First-principles data

Crystal; Symmetry; Theory; Cell volume V [Å³]; Number of atoms in the cell
Pd12GeSi5; P-62m; DFT (PBEsol); 504.4; 36